{"formula": "orthorhombic CoPS", "sg": "#29", "xc": "r2SCAN meta-GGA", "E_hull [meV per atom]": 0.0, "cohesive energy E_c [eV/atom]": 4.30, "ρ [g/cc]": 5.13, "experimental value": "CoPS (pyrite-type derivative, tetragonal): density = 5.08 g/cm³ (298 K, X-ray density)"}